Calculated properties

We ran DFT (r2SCAN) on beta-mercuric chromate (absolute temperature 300 K) and found that its frequency below which heat is carried in 100 nm grains (50%) is 51 cm-1 and its frequency below which heat is carried in 100 nm grains (90%) is 350 cm-1.
We ran DFT (r2SCAN) on SrCuCrS$_{3}$ in No. 63 (absolute temperature 300 K) and found that its frequency below which heat is carried in 100 nm grains (50%) is 77 cm-1 and its frequency below which heat is carried in 100 nm grains (90%) is 181 cm-1.
When Na$_{2}$AuSb in No. 63 (absolute temperature 300 K) is calculated with r2SCAN+rVV10, the frequency below which heat is carried in 100 nm grains (50%) is 30 cm-1 and the frequency below which heat is carried in 100 nm grains (90%) is 132 cm-1.
We ran DFT (r2SCAN) on CeMnAsO in No. 129 (absolute temperature 300 K) and found that its frequency below which heat is carried in 100 nm grains (50%) is 79 cm-1 and its frequency below which heat is carried in 100 nm grains (90%) is 309 cm-1.